Simulation summary

According to PET-OMat-S (machine-learned potential), monoclinic TiMo4Al in No. 12 (uniaxial [001] strain of +1.5%, laterally clamped) has an energy difference ΔE with respect to the unstrained lattice of 3.284 meV/atom and a uniaxial stress σ (positive in tension) of 4.396 GPa.